First-principles data

Compound	Symmetry	Method	Remark	Conventional cell volume [Å³]	Number of formula units Z	Volume per atom [Å³]
β-iron monotelluride	-	r2SCAN+rVV10	doubtful: the cells may be in different spin or electronic states, so their differences needn't come from the stated change	89.09	2	22.27
InCuO	Cmme	PBE	doubtful: it relaxed to a cell whose proportions differ from the given one's by over 8%	224.3	4	18.69